Simulation summary

Re₂O₃(PO₄)₂ (Pnma, no. 62) | r²SCAN shifted to the HSE06 gap | calculated energy difference ΔE (absorption onset minus band gap): 0.07 eV | photon energy at which the direct absorption coefficient reaches 10 μm⁻¹: 2.17 eV | limiting efficiency of a 0.5-micrometre-thick solar cell based on the direct absorption spectrum: 20.3 %
GdAlCO (R3̄m, no. 166) | r²SCAN shifted to the HSE06 gap | calculated energy difference ΔE (absorption onset minus band gap): 0.55 eV | photon energy at which the direct absorption coefficient reaches 10 μm⁻¹: 1.85 eV | direct absorption coefficient at 589 nm: 16 per μm | limiting efficiency of a 0.5-micrometre-thick solar cell based on the direct absorption spectrum: 14.9 %
Ag2CdGaF8 (P2/m) | r²SCAN shifted to the HSE06 gap | calculated energy difference ΔE (absorption onset minus band gap): 0.14 eV | photon energy at which the direct absorption coefficient reaches 10 μm⁻¹: 0.97 eV | direct absorption coefficient at 589 nm: 0.47 per μm | limiting efficiency of a 0.5-micrometre-thick solar cell based on the direct absorption spectrum: 16.8 %
Sr₄FeRuO₈ (Cmmm, no. 65) | r²SCAN+U shifted to the HSE06 gap | calculated energy difference ΔE (absorption onset minus band gap): 0.09 eV | photon energy at which the direct absorption coefficient reaches 10 μm⁻¹: 2.62 eV | direct absorption coefficient at 589 nm: 0.58 per μm | limiting efficiency of a 0.5-micrometre-thick solar cell based on the direct absorption spectrum: 17.0 %
CsRbCdPb (P2₁/m, no. 11) | r²SCAN shifted to the HSE06 gap + SOC | calculated energy difference ΔE (absorption onset minus band gap): 0.27 eV | photon energy at which the direct absorption coefficient reaches 10 μm⁻¹: 1.33 eV | direct absorption coefficient at 589 nm: 61 per μm | limiting efficiency of a 0.5-micrometre-thick solar cell based on the direct absorption spectrum: 12.4 %
C6H5NO7PbS (P-1) | r²SCAN+rVV10 shifted to the HSE06 gap | calculated energy difference ΔE (absorption onset minus band gap): 0.11 eV | photon energy at which the direct absorption coefficient reaches 10 μm⁻¹: 3.01 eV | direct absorption coefficient at 589 nm: 0.00 per μm | limiting efficiency of a 0.5-micrometre-thick solar cell based on the direct absorption spectrum: 4.5 %
P₂S₅ (phosphorus(V) sulfide) (C2/c, no. 15) | r²SCAN+rVV10 shifted to the HSE06 gap | calculated energy difference ΔE (absorption onset minus band gap): 0.18 eV | photon energy at which the direct absorption coefficient reaches 10 μm⁻¹: 3.03 eV | direct absorption coefficient at 589 nm: 0.00 per μm | limiting efficiency of a 0.5-micrometre-thick solar cell based on the direct absorption spectrum: 8.9 %
K₂PbPuCl₈ (Pmmm, no. 47) | r²SCAN+rVV10 shifted to the HSE06 gap | calculated energy difference ΔE (absorption onset minus band gap): 0.29 eV | photon energy at which the direct absorption coefficient reaches 10 μm⁻¹: 2.86 eV | direct absorption coefficient at 589 nm: 4.8 per μm | limiting efficiency of a 0.5-micrometre-thick solar cell based on the direct absorption spectrum: 24.2 %
Sr₃Mn₂Cu₂As₄ (P3̄m1, no. 164) | r²SCAN shifted to the HSE06 gap | calculated energy difference ΔE (absorption onset minus band gap): 0.68 eV | photon energy at which the direct absorption coefficient reaches 10 μm⁻¹: 2.03 eV | direct absorption coefficient at 589 nm: 11 per μm | limiting efficiency of a 0.5-micrometre-thick solar cell based on the direct absorption spectrum: 10.7 %
α-bismuth(I) iodide | r²SCAN+rVV10 shifted to the HSE06 gap | calculated energy difference ΔE (absorption onset minus band gap): 0.11 eV | photon energy at which the direct absorption coefficient reaches 10 μm⁻¹: 1.99 eV | direct absorption coefficient at 589 nm: 12 per μm | limiting efficiency of a 0.5-micrometre-thick solar cell based on the direct absorption spectrum: 28.1 %
LiZrSbS₄ (Imma, no. 74) | r²SCAN shifted to the HSE06 gap | calculated energy difference ΔE (absorption onset minus band gap): 0.73 eV | photon energy at which the direct absorption coefficient reaches 10 μm⁻¹: 1.95 eV | direct absorption coefficient at 589 nm: 22 per μm | limiting efficiency of a 0.5-micrometre-thick solar cell based on the direct absorption spectrum: 15.3 %
BeCdSn2P4 (I-4) | r²SCAN shifted to the HSE06 gap | calculated energy difference ΔE (absorption onset minus band gap): 0.08 eV | photon energy at which the direct absorption coefficient reaches 10 μm⁻¹: 2.46 eV | direct absorption coefficient at 589 nm: 4.3 per μm | limiting efficiency of a 0.5-micrometre-thick solar cell based on the direct absorption spectrum: 27.3 %
Li₂CuO₂F (C2/m, no. 12) | r²SCAN shifted to the HSE06 gap | calculated energy difference ΔE (absorption onset minus band gap): 0.44 eV | photon energy at which the direct absorption coefficient reaches 10 μm⁻¹: 3.40 eV | direct absorption coefficient at 589 nm: 0.00 per μm | limiting efficiency of a 0.5-micrometre-thick solar cell based on the direct absorption spectrum: 4.1 %
Cs₂TiI₄Cl₂ (C2/m, no. 12) | r²SCAN+rVV10 shifted to the HSE06 gap | calculated energy difference ΔE (absorption onset minus band gap): 0.10 eV | photon energy at which the direct absorption coefficient reaches 10 μm⁻¹: 2.11 eV | limiting efficiency of a 0.5-micrometre-thick solar cell based on the direct absorption spectrum: 20.4 %
K3Y3MnS8 (R-3m) | r²SCAN+rVV10 shifted to the HSE06 gap | calculated energy difference ΔE (absorption onset minus band gap): 0.31 eV | photon energy at which the direct absorption coefficient reaches 10 μm⁻¹: 1.78 eV | direct absorption coefficient at 589 nm: 12 per μm | limiting efficiency of a 0.5-micrometre-thick solar cell based on the direct absorption spectrum: 25.2 %
FrICl₂ (R3̄m, no. 166) | r²SCAN+rVV10 shifted to the HSE06 gap | calculated energy difference ΔE (absorption onset minus band gap): 0.35 eV | photon energy at which the direct absorption coefficient reaches 10 μm⁻¹: 5.09 eV | direct absorption coefficient at 589 nm: 0.00 per μm | limiting efficiency of a 0.5-micrometre-thick solar cell based on the direct absorption spectrum: 0.7 %